{"formula": "orthorhombic SmSnGe", "sg": "Cmcm, #63", "xc": "a learned potential, quasi-harmonic to first order, at constant pressure, on a structure that the potential relaxed and DFT didn't", "heat capacity at constant pressure at 300 K by a learned potential [J/(mol K)]": 74.1}
{"formula": "cubic MgPd₆PbB", "sg": "F-43m, #216", "xc": "a learned potential, quasi-harmonic to first order, at constant pressure, on a structure that the potential relaxed and DFT didn't", "heat capacity at constant pressure at 300 K by a learned potential [J/(mol K)]": 210.6}
{"formula": "cubic Li₅Pd₆P₆", "sg": "Im-3m, #229", "xc": "a learned potential, quasi-harmonic to first order, at constant pressure, on a structure that the potential relaxed and DFT didn't", "heat capacity at constant pressure at 300 K by a learned potential [J/(mol K)]": 389}
{"formula": "cubic PaNi₂", "sg": "Fd-3m, #227", "xc": "PET-MAD, quasi-harmonic to first order, at constant pressure, on a structure that the potential relaxed and DFT didn't", "heat capacity at constant pressure at 300 K by a learned potential [J/(mol K)]": 75.0}
{"formula": "orthorhombic HoTcB₂", "sg": "Pnma, #62", "xc": "a learned potential, quasi-harmonic to first order, at constant pressure, on a structure that the potential relaxed and DFT didn't", "heat capacity at constant pressure at 300 K by a learned potential [J/(mol K)]": 77.6}
{"formula": "β-B₂O₃", "expt.": "B2O3 (amorphous): heat capacity 62.8 J/(mol K) (298 K)", "xc": "PET-OMAD, quasi-harmonic to first order, at constant pressure (on a structure that the potential relaxed and DFT didn't)", "heat capacity at constant pressure at 300 K by a learned potential [J/(mol K)]": 60.5}
{"formula": "rhombohedral Pr₂MgAu₅Cd₂", "sg": "R-3m, #166", "xc": "a learned potential, quasi-harmonic to first order, at constant pressure, on a structure that the potential relaxed and DFT didn't", "heat capacity at constant pressure at 300 K by a learned potential [J/(mol K)]": 251}
{"formula": "rhombohedral LiFe₃PdP₁₂", "sg": "R-3, #148", "xc": "a learned potential, quasi-harmonic to first order, at constant pressure, on a structure that the potential relaxed and DFT didn't", "heat capacity at constant pressure at 300 K by a learned potential [J/(mol K)]": 357}